hexagonal-diamond Ge in P63/mmc, -1.5% uniaxial strain along [1-100] | DFT-PBEsol | strain energy 2.113 meV per atom | σ_uniaxial (tensile > 0) -1.962 GPa
Be2Hg2STe3 in Pmm2, -3% biaxial strain in (001), no Poisson relaxation | DFT-PBEsol | strain energy 18.08 meV per atom | mean biaxial stress (tension positive) -4.045 GPa